* C₈H₉NO₃ (space group No. 4): HSE06 calculated Eg 3.4 eV
* Pb₄ZnS₅ (lead zinc sulfide) (space group No. 119): HSE06 calculated Eg 1.0 eV
* InGa3Sb3As (space group R3m), -3% uniaxial strain along [11-20]: HSE06 calculated Eg 0.5 eV
* CoCu₂ intermetallic (space group No. 189), lattice fixed to that of CoAl₂: HISS calculated Eg 0.0 eV
* Mg4Ta2Pd3Pt3 (space group P4/mmm): optPBE-vdW calculated Eg 0.0 eV
* Rb₃ClBr₂ (space group No. 164): HSE06 calculated Eg 5.5 eV
* CsKNa₂Te₂ (cesium potassium sodium telluride) (space group No. 99): HSE06 calculated Eg 2.7 eV
* Cu₂HfTe₂S (space group No. 12): r2SCAN calculated Eg 0.6 eV
* BaSrNI (space group No. 166): HSE06 calculated Eg 2.4 eV
* ordered GaAs₀.₄Sb₀.₆ (space group No. 119): HSE06 calculated Eg 0.8 eV
* TaMo₃Ni₂Co₂ intermetallic (space group No. 42), lattice fixed to that of TaMo₃Rh₂Co₂: PBEsol calculated Eg 0.0 eV
* LaScNiS3 (space group P21/m), (010) surface, 7.5 Å film: HSE06 calculated Eg 1.0 eV
* SrPr2Si2S8 (space group Cc): DD-RSH-CAM (remark: 4f levels left out) calculated Eg 4.3 eV
* TlSr₂SbO₆ (space group No. 148): r2SCAN calculated Eg 1.6 eV
* Pb₂PtBr₈ (lead platinum bromide) (space group No. 12): HSE06 calculated Eg 2.0 eV
* HfPd5In4 (space group P4/mmm): HISS calculated Eg 0.0 eV
* C₁₂H₁₈MoN₆O₃ (space group No. 148): r²SCAN+rVV10 calculated Eg 4.1 eV
* scheelite-type YTaO₄: r2SCAN calculated Eg 5.0 eV [expt.: YTaO4 (phase not stated): optical gap = 5.0 eV (luminescence excitation spectrum)]
* PtInTeO₆ (space group No. 102): HSE06 calculated Eg 0.0 eV
* C₂₄H₂₀N₂O₁₀ (space group No. 1): r²SCAN+rVV10 calculated Eg 2.4 eV
* ZnCoCr₄O₈ (zinc cobalt chromium oxide) (space group No. 216): HSE06 calculated Eg 4.3 eV
* BSe (space group No. 216): HSE06 calculated Eg 0.0 eV
* C₁₈H₁₆N₂O₄ (space group No. 2), (100)-plane biaxial strain: -2%: r²SCAN+D3(BJ) calculated Eg 2.7 eV
* CsK₃Bi₂O₅ (cesium potassium bismuth oxide) (space group No. 8): HSE06 calculated Eg 4.0 eV